Calculated properties

Task: estimate the revPBE result for Fe2PdNiB2 (Fmm2) (remark: another spin order may be lower).
Answer: net magnetic moment 4.45 μB/formula unit

Q: What does PBE+U give for tetragonal MnHg2F6 (P42/mnm) (remark: other calculations of this phase find no net moment)?
A: The magnetic moment is 5.00 μB per formula unit.